First-principles data

rhombohedral strontium zirconium selenide SrZr4Se8 (R-3m), (0001) slab, top layer 4 Se, then 4 Zr by r2SCAN+rVV10 => work function 5.0 eV
Sc2InGaN4 (Pm) by hybrid DFT (HSE06) => atomic volume 14 Å³/atom
orthorhombic LaTiAsO2 (Cmcm) by HSE06 + spin-orbit coupling => undoped Seebeck coefficient at room temperature -50 μV/K, undoped Seebeck coefficient at 600 K -21 μV/K, undoped Seebeck coefficient at 900 K -5 μV/K
α-Al2O3 (R-3c), C on O's site next to Zr on Al's site by hybrid DFT (HSE06) => binding energy of the complex (C(O)⁺² + Zr(Al)⁺¹ -> (C(O)-Zr(Al))⁺³, > 0 is attractive) -0.31 eV, binding energy of the complex (C(O)⁺¹ + Zr(Al)⁺¹ -> (C(O)-Zr(Al))⁺², > 0 is attractive) 0.10 eV, binding energy of the complex (C(O)⁰ + Zr(Al)⁺¹ -> (C(O)-Zr(Al))⁺¹, > 0 is attractive) 0.42 eV, binding energy of the complex (C(O)⁻¹ + Zr(Al)⁺¹ -> (C(O)-Zr(Al))⁰, > 0 is attractive) 1.23 eV, binding energy of the complex (C(O)⁻² + Zr(Al)⁺¹ -> (C(O)-Zr(Al))⁻¹, > 0 is attractive) 2.08 eV